Q: What does HSE06 + SOC give for In0.375Al0.625As/AlAs0.9375Sb0.0625 on AlAs0.9375Sb0.0625(001)?
A: The conduction band discontinuity ΔEc (positive if higher in AlAs0.9375Sb0.0625) is -0.125 eV, the valence band discontinuity ΔEv (positive if higher in In0.375Al0.625As) is 0.195 eV, the computed band gap Eg of In0.375Al0.625As is 1.785 eV and the computed band gap Eg of AlAs0.9375Sb0.0625 is 1.856 eV.